First-principles data

r2SCAN run on InAu3Ag3 in R3 finished: unit cell volume (hexagonal axes, Z = 3) = 377.6 Å³, volume per atom = 17.98 Å³
rev-vdW-DF2 run on ScGeBiTe4 in R3m finished: unit cell volume (hexagonal axes, 21 atoms) = 641.4 Å³
PBEsol run on ScLuS2 in P-3m1 finished: unit cell volume = 288.4 Å³, number of atoms in the cell = 16
MACE-MPA-0 (machine-learned potential) run on CaNi2In2 in C2/m finished: unit cell volume (Z = 2) = 208.1 Å³
r2SCAN run on Ca2PtGe in Amm2 finished: unit cell volume = 199.1 Å³, number of formula units Z = 2
r²SCAN+U run on FeLi2BO4 in I212121 finished: unit cell volume = 295.4 Å³, number of formula units Z = 4
HSE06+D3(BJ) run on VSnTa2S8 in Pmm2 finished: unit cell volume (12 atoms) = 228.0 Å³
MACE-MPA-0 (machine-learned potential) run on AlGaAg2S4 in I-4 finished: unit cell volume = 351.6 Å³, number of formula units Z = 2, volume per atom = 21.98 Å³
PET-MAD-S 1.6 (machine-learned potential) run on WKRb2S4 in I-42m finished: unit cell volume = 504.1 Å³, number of formula units Z = 2
HSE06 run on chalcopyrite zinc tin diarsenide finished: unit cell volume (Z = 4) = 408.4 Å³, volume per atom = 25.52 Å³
r2SCAN run on SnZn2Sc2 in P4/mbm finished: unit cell volume = 194.8 Å³, number of atoms in the cell = 10, volume per atom = 19.48 Å³
rVV10 run on CdSrO2 in P4/mmm finished: unit cell volume (4 atoms) = 62.35 Å³, volume per atom = 15.59 Å³
r2SCAN run on Ga3Mg7 in P63mc finished: unit cell volume (20 atoms) = 419.2 Å³
r²SCAN+rVV10 run on ScTi in P-6m2 finished: unit cell volume (Z = 1) = 41.38 Å³
r2SCAN run on MgPb5Se6 in R32 finished: unit cell volume (hexagonal axes, Z = 3) = 1227 Å³
r2SCAN run on HfIn2Br2I4 in C2/m finished: unit cell volume = 692.2 Å³, number of formula units Z = 2
r2SCAN run on MnEuSbF in P4/nmm finished: unit cell volume = 171.0 Å³, number of atoms in the cell = 8, volume per atom = 21.38 Å³
r²SCAN+rVV10 run on K4Li3As7Te7O42 in P312 finished: unit cell volume = 810.2 Å³, number of atoms in the cell = 63, volume per atom = 12.86 Å³
r2SCAN run on Y3CuGa2Al3 in P-62m finished: unit cell volume = 177.7 Å³, number of atoms in the cell = 9, volume per atom = 19.75 Å³
MACE-MPA-0 (machine-learned potential) run on SnSrSe3 in Pnma finished: unit cell volume (Z = 4) = 559.5 Å³
r²SCAN+rVV10 run on Ba2MgAs2O6 in R-3m finished: unit cell volume (hexagonal axes) = 493.7 Å³, number of formula units Z = 3
r²SCAN+U run on RhCrCaO4 in Imma finished: unit cell volume (28 atoms) = 336.8 Å³
PET-OMat-S (machine-learned potential) run on CuAuSb in Pmm2 finished: unit cell volume = 114.3 Å³, number of atoms in the cell = 6
PBEsol run on Ga2Zr3 in P4/mbm finished: unit cell volume = 193.8 Å³, number of atoms in the cell = 10